Calculated properties

We ran r²SCAN+rVV10 on CaIn$_2$Te$_4$ (Cccm, orthorhombic) and found that its band gap pressure coefficient is -43.0 meV/GPa, its calculated bandgap volume deformation potential α$_V$ is 1.24 eV and its bulk modulus B is 28.8 GPa.
We ran r²SCAN+rVV10 on C$_6$H$_{10}$N$_{18}$O$_2$ (P$\bar{1}$, triclinic) and found that its ΔE(VB1–VB2) is 0.26 eV.
When FrAg$_2$CuTe$_2$ (C2/m, monoclinic) is calculated with DFT-HSE06, the volume is 40.8 Å3/atom.
We ran r²SCAN+U on SrLaMnTiO6 (P1) and found that its avg. Bader vol. (Sr) is 15.3 Å3, its avg. Bader vol. (La) is 17.7 Å3, its avg. Bader vol. (Mn) is 7.5 Å3, its avg. Bader vol. (Ti) is 6.7 Å3 and its avg. Bader vol. (O) is 12.3 Å3.
We ran r²SCAN+rVV10 on Y$_3$CuAs$_2$O$_2$ (R3m, rhombohedral) and found that its enthalpy of formation is -2.30 eV/atom.
When Na$_2$UHfN$_4$ (P2/m, monoclinic) is calculated with DFT-r2SCAN, the effective mass of electrons is 2.60 m0.
When Mg$_3$V$_2$O$_8$ (magnesium orthovanadate) (Cmce, orthorhombic) is calculated with DFT-r2SCAN, the coefficient of thermal expansion (CTE) in the a direction at 300 K is 13.0 10⁻⁶/K, the α$_b$ (300 K) is 5.3 10⁻⁶/K and the lattice thermal expansion coefficient (1/c)(dc/dT) at 300 K is 6.5 10⁻⁶/K.
When Cd substituting for Al in Mo5RuAl2 (P-4m2) (1 in 8) is calculated with DFT-PBEsol, the average DOS within approximately ±0.4 eV of the Fermi level is 0.568 states/eV per atom.
We ran DFT-r2SCAN on Na$_2$BaCuV$_2$O$_8$ (C2/c, monoclinic) (for T = 300 K) and found that its frequency below which phonons contribute 50% of κ$_L$ in 100 nm grains is 57 cm-1 and its frequency below which phonons contribute 90% of κ$_L$ in 100 nm grains is 214 cm-1.
We ran r²SCAN+D3(BJ)-ATM on the MgCd$_3$S$_2$Se$_2$ (11$\bar{2}$0) surface (R3m, rhombohedral) (4.2 Å thick) (remark: doubtful: it includes the strain energy of another functional's geometry) and found that its surface energy per unit area is 0.46 J/m^2.
We ran DFT-r2SCAN on Ca$_7$Sb$_3$O$_2$ (I4/mmm, tetragonal) and found that its DOS at the Fermi level (SOC included) is 0.30 per eV per atom.
We ran DFT-HSE06 on BaAuNiF6 (C2) and found that its calculated bandgap is 2.97 eV.